SrCuTeF [P4/nmm], Cu on Sr's site, in the growth that favours it most / r²SCAN with HSE06 band edges (remark: further charges may be stable) / formation energy with the Fermi level at midgap 0.28 eV
GaPoBr [P2_1/c], vacant Br site, in the growth that favours it most / r²SCAN+rVV10 with HSE06 band edges / formation energy with the Fermi level at midgap 1.31 eV
CaGe(BO3)2 [R-3], vacant B site, in the growth that favours it most / r²SCAN with HSE06 band edges / formation energy with the Fermi level at midgap 4.46 eV
α-cristobalite GeO2 [P41212], Si on Ge's site, in the growth that favours it most / r²SCAN with HSE06 band edges / formation energy with the Fermi level at midgap 0.01 eV
BaNdGaO4 [P2_12_12_1], Nd-on-Ga antisite, in the growth that favours it most / r²SCAN with HSE06 band edges / formation energy with the Fermi level at midgap 1.75 eV
alpha-SnS, N atom occupying a S lattice site, in the growth that favours it most / r²SCAN+rVV10 with HSE06 band edges / formation energy with the Fermi level at midgap 2.07 eV
MgS [R3m], H interstitial, in the growth that favours it most / r²SCAN with HSE06 band edges / formation energy with the Fermi level at midgap 2.07 eV
Sr3(BO3)P [P63/mmc], Be on B's site, in the growth that favours it most / r²SCAN with HSE06 band edges (remark: further charges may be stable) / formation energy with the Fermi level at midgap 0.52 eV
AlTaO4 [I4_1md], interstitial Al, in the growth that favours it most / r²SCAN with HSE06 band edges (remark: further charges may be stable) / formation energy with the Fermi level at midgap -1.50 eV
BaSi7N10 [Pc], interstitial N, in the growth that favours it most / r²SCAN with HSE06 band edges / formation energy with the Fermi level at midgap 4.33 eV
kesterite Cu2BeSnSe4, vacant Cu site, site 2a at 0 0 0, in the growth that favours it most / r²SCAN with HSE06 band edges / formation energy with the Fermi level at midgap 0.21 eV
chalcopyrite BeSiN2, H interstitial, in the growth that favours it most / r²SCAN with HSE06 band edges / formation energy with the Fermi level at midgap 1.98 eV
monoclinic Ga2O3, Pr atom occupying a Ga lattice site, site 4i at 0.34 0 0.19, in the growth that favours it most / r²SCAN with HSE06 band edges / formation energy with the Fermi level at midgap 2.36 eV
YScO3 [Ibca], vacant Y site, site 8d at 0.25 0.03 0, in the growth that favours it most / r²SCAN with HSE06 band edges (remark: further charges may be stable) / formation energy with the Fermi level at midgap 2.13 eV
β-RbNdMo2O8, F atom occupying an O lattice site, site 8d at 0.23 0.41 0.68, in the growth that favours it most / r²SCAN with HSE06 band edges / formation energy with the Fermi level at midgap 0.10 eV
Zn2TeS [Cm], vacant Zn site, site 2a at 0.23 0 0.75, in the growth that favours it most / r²SCAN with HSE06 band edges / formation energy with the Fermi level at midgap 0.72 eV
wurtzite-stannite Cu2HgGeS4 [Pmn2_1], Mg atom occupying a Cu lattice site, in the growth that favours it most / r²SCAN with HSE06 band edges (remark: further charges may be stable) / formation energy with the Fermi level at midgap 0.49 eV
inverse perovskite Sr3GeO [Pnma], F atom occupying an O lattice site, in the growth that favours it most / r²SCAN+rVV10 with HSE06 band edges / formation energy with the Fermi level at midgap 0.45 eV
c-Zr3N4 [I-43d], interstitial Li, in equilibrium with the phases into which the crystal would decompose / r²SCAN with HSE06 band edges / formation energy with the Fermi level at midgap 4.15 eV
MgZn4S5 [P3m1], F atom occupying a S lattice site, site 1a at 0 0 0.13, in the growth that favours it most / r²SCAN with HSE06 band edges (remark: further charges may be stable) / formation energy with the Fermi level at midgap 1.65 eV
fergusonite LaNbO4 [C2/c], vacant O site, site 8f at 0.15 0.29 0.66, in the growth that favours it most / r²SCAN with HSE06 band edges (remark: further charges may be stable) / formation energy with the Fermi level at midgap -0.16 eV
Cu2GaAlTe4 [I-4], vacant Ga site, in the growth that favours it most / r²SCAN+rVV10 with HSE06 band edges (remark: further charges may be stable) / formation energy with the Fermi level at midgap 0.99 eV
FeAl3 [P4_2/mnm], Ge atom occupying an Al lattice site, site 8j at 0.34 0.34 0.26, in the growth that favours it most / r²SCAN with HSE06 band edges (remark: further charges may be stable) / formation energy with the Fermi level at midgap 0.12 eV
Cd3ZnTe4 [P-43m], vanadium atom occupying a Zn lattice site, in the growth that favours it most / r²SCAN+rVV10 with HSE06 band edges / formation energy with the Fermi level at midgap 1.07 eV
InAlN2 [Pna2_1], Al-on-In antisite, in equilibrium with the phases into which the crystal would decompose / r²SCAN with HSE06 band edges / formation energy with the Fermi level at midgap 0.40 eV
BiInS3 [P21/m], Bi vacancy, in the growth that favours it most / r²SCAN+rVV10 with HSE06 band edges / formation energy with the Fermi level at midgap 1.07 eV
CdZn4Se5 [R3m], In atom occupying a Cd lattice site, in the growth that favours it most / r²SCAN with HSE06 band edges / formation energy with the Fermi level at midgap -0.21 eV
ZnBe3Se4 [P-43m], Li atom occupying a Zn lattice site, in the growth that favours it most / r²SCAN with HSE06 band edges (remark: further charges may be stable) / formation energy with the Fermi level at midgap -0.29 eV
orthorhombic Sb2Se3, Zn atom occupying a Sb lattice site, site 4c at 0.03 0.25 0.17, in the growth that favours it most / r²SCAN+rVV10 with HSE06 band edges / formation energy with the Fermi level at midgap 0.63 eV
Bi2S6O21 [P-1], Sn atom occupying a Bi lattice site, site 2i at 0.09 0.09 0.27, in the growth that favours it most / r²SCAN+rVV10 with HSE06 band edges / formation energy with the Fermi level at midgap 0.89 eV
GeSi7 [P-43m], N atom occupying a Ge lattice site, in the growth that favours it most / r²SCAN with HSE06 band edges / formation energy with the Fermi level at midgap 3.69 eV
beta-GeS2 [P2_1/c], vacant Ge site, site 4e at 0.34 0.5 0.7, in the growth that favours it most / r²SCAN+rVV10 with HSE06 band edges (remark: further charges may be stable) / formation energy with the Fermi level at midgap 2.07 eV